First-principles data

## Sc3Fe2Ge7 (Cmmm)
r²SCAN results
electronic density of states at the Fermi level N(E_F): 0.50 per eV per atom